| compound | space group | functional | result |
|---|---|---|---|
| barium aluminum silicide (BaAl₂Si₂) | P3̄m1, #164 | r²SCAN | Ba 5d contribution to N(EF) in states per eV per Ba atom 0.12; Al 3p contribution to N(EF) in states per eV per Al atom 0.039; Si 3p contribution to N(EF) in states per eV per Si atom 0.12 |
| MgZn₁₀In intermetallic | Pmmm, #47 | r²SCAN | worst-axis ρ0λ 11.2 ×10⁻¹⁶ Ω m² |
| CeAg₂In Heusler compound | - | r²SCAN | D_calc 8.60 g/cm^3; formation energy with respect to competing phases 8 meV/atom; cohesive energy of the solid 3.39 eV atom⁻¹; density of states at the Fermi level 0.43 per eV per atom |
| cesium lead copper fluoride (Cs₃Pb₂CuF₉) | C2/m, #12 | r²SCAN shifted to the HSE06 gap | refractive index n (λ → ∞) 1.63; optical permittivity ε_opt 2.65; real refractive index (589 nm) 1.65; static electronic birefringence 0.013; birefringence at 589 nm 0.017; Abbe number 42 |
| stephanite (Ag₅SbS₄) | - | r²SCAN | ΔEf -0.18 eV atom⁻¹ |
| sodium scandium neptunium nitride (Na₄ScNp₃N₈) | C2/m, #12 | r²SCAN | mean atomic volume 14.0 Å3/atom |
| molybdenum niobium tungsten carbide (MoNbW₂C₂) | Pm, #6 | SevenNet-0 (machine-learned potential) | ΔEf -0.26 eV atom⁻¹ |
| U₂OsAl₃ intermetallic | P6₃/mmc, #194 | r²SCAN | electric field gradient Vzz at Al -1.81 ×10²¹ V/m²; Al quadrupolar asymmetry parameter ηQ 0.02; magnitude of the Al quadrupole coupling constant 6.40 MHz; highest pure quadrupole resonance frequency of aluminum 1.92 MHz |